DFT results

Formula; Space group; System; Theory; Remark; Result
Sr2TeAt2; P-3m1; -; hybrid DFT (HSE06); -; calculated band gap of the monolayer 3.51 eV
C16H9CrMnO7; P-1; -; r2SCAN+rVV10; -; average volume per atom 11.1 A^3/atom
Al3Sr2Si; Pmm2; -; DFT (r2SCAN); -; "volume-normalised absorption cross-section of a small spherical particle in water over 400–700 nm 12 μm²/μm³; volume-normalised absorption cross-section of a small spherical particle in water over 700–1350 nm 6.4 μm²/μm³"
Mn4ZrSi2; P42/mnm; -; DFT (r2SCAN); -; bulk resistivity times mean free path along the axis where the product is largest 25.1 ×10⁻¹⁶ Ω m²
Ba2ZnAmO6; Fm-3m; -; DFT (r2SCAN); -; heat of formation -2.53 eV/atom
ScV6Sn6; P6/mmm; -; DFT (r2SCAN); -; "G 86.1 GPa; Young's modulus 211 GPa; Poisson's ratio ν 0.23; volumetric mass density 7.50 g cm⁻³; bulk modulus of elasticity 128 GPa; Ranganathan–Ostoja-Starzewski anisotropy index 0.06"
Be17Hf2; R-3m; -; DFT (r2SCAN); -; bulk resistivity times mean free path along the axis where the product is largest 19.2 ×10⁻¹⁶ Ω m²
ilmenite nickel(II) titanate; R-3; gap: G0W0, wavelength: 193, period: 100, width: 30, height: 150; r2SCAN+U with the gap of VASP's G0W0 from r2SCAN, with independent particles; -; "real part of the film's complex refractive index at 193 nm 2.46; extinction coefficient k of the film at 193 nm 0.93"
benitoite (TiBaSi3O9); -; at 600 kelvin; DFT (r2SCAN); -; "median phonon mean free path for heat conduction 2.6 nm; median group velocity of heat-carrying phonons 2.6 km s⁻¹; median relaxation time of heat-carrying phonons 1.3 ps"
NiV2; Fmmm; -; DFT (r2SCAN); -; "number of 3d electrons per vanadium atom in filled states 4.0; centre of gravity of the occupied V 3d states with respect to the Fermi energy -1.66 eV; number of 3d electrons per nickel atom in filled states 8.8; centre of gravity of the occupied Ni 3d states with respect to the Fermi energy -2.28 eV"
Sn2Ba4O; P21/m; -; DFT (r2SCAN); -; N(E_F) 0.13 per eV per atom
amorphous Si0.56Ba0.19B0.13Al0.12O0.74N0.63; -; -; DFT (r2SCAN); a learned potential made the glass; total dielectric constant (electronic + ionic) 8.348
RuNiMo; P-6m2; -; SevenNet-0 (machine-learned potential); -; "C44 36.74 GPa; isotropic Poisson ratio (VRH) 0.398; v_L (polycrystal) 6.096 km s⁻¹; shear sound speed (polycrystalline) 2.507 km s⁻¹; θ_D from the mean sound velocity 354.9 K"
SnSc2Y; P4/mmm; -; DFT (r2SCAN); -; "real part of the relative permittivity at 633 nm 3.5; imaginary dielectric function ε_2(633 nm) 15"
amorphous Ge28Te48Se24; -; -; r2SCAN+rVV10; "a learned potential made the glass; its conductivities tend to be high"; "Cahill-Pohl lower limit to the thermal conductivity at room temperature 0.25 W/mK; high-temperature minimum thermal conductivity (Cahill model) 0.25 W/mK; longitudinal acoustic velocity 2.25 km s⁻¹; shear wave speed 1.21 km s⁻¹"
Sr2OsN4; P21/m; -; DFT (r2SCAN); -; heat of formation -0.62 eV/atom